Simulation summary

1. rhombohedral Sr₃LaAl₈Th₄O₂₄ (No. 155): r2SCAN+U unit cell volume (hexagonal axes) 1295 Å³, number of atoms in the cell 120
2. monoclinic Mo₃Co₃Sn₂Si₂ (No. 6): r2SCAN+rVV10 unit cell volume 150.8 Å³, number of formula units Z 1
3. Bi2Sn3Te6 (R-3m): r2SCAN+rVV10 unit cell volume (hexagonal axes, 33 atoms) 1096 Å³
4. monoclinic TlZnB₅O₁₀ (No. 14): r2SCAN unit cell volume 615.4 Å³, number of atoms in the cell 68, volume per atom 9.050 Å³
5. GaAl2N3 (Cmcm): PET-OMat-S (machine-learned potential) unit cell volume (Z = 4) 251.0 Å³
6. tetragonal NbAs (No. 109): PET-MAD-S 1.6 (machine-learned potential) unit cell volume 140.4 Å³, number of formula units Z 4
7. monoclinic Zn₃SeS₂ (No. 9): r2SCAN volume of the conventional unit cell 493.7 Å³, number of atoms in the cell 24, volume per atom 20.57 Å³
8. orthorhombic LiCu₃O₈ (No. 38): MACE-MPA-0 (machine-learned potential) unit-cell volume (24 atoms) 273.6 Å³
9. Ba2Ca2Bi3 (C2/m): r2SCAN+rVV10 conventional cell volume (28 atoms) 1125 Å³, volume per atom 40.18 Å³
10. monoclinic BaZn₂(AsO₄)₂ (No. 15): r2SCAN unit cell volume 1665 Å³, number of formula units Z 8
11. LiHf5 (P-62m): PBE cell volume (Z = 1) 131.0 Å³
12. Cs2Pd(N3)4 (P21/c): r2SCAN volume of the conventional unit cell 558.0 Å³, number of atoms in the cell 30, volume per atom 18.60 Å³
13. La6Zn23Ge (Fm-3m): r2SCAN unit cell volume 2284 Å³, number of formula units Z 4
14. orthorhombic GdWC₂ (No. 62): r2SCAN cell volume (16 atoms) 212.3 Å³
15. rhombohedral ZrSnPtSe₆ (No. 146): rev-vdW-DF2 unit cell volume (hexagonal axes) 669.9 Å³, number of formula units Z 3
16. RuBr3 (C2/m): rVV10 cell volume (Z = 4) 422.6 Å³